First-principles data

| Compound | Space group | Theory | Remark | −ΔE_rxn with H2O(s) [eV per molecule] |
|---|---|---|---|---|
| CaUN2 | R-3m, no. 166 | DFT-r2SCAN | the crystal is unstable | 4.09 |
| UPtSi | Cmcm | DFT-r2SCAN | - | 2.93 |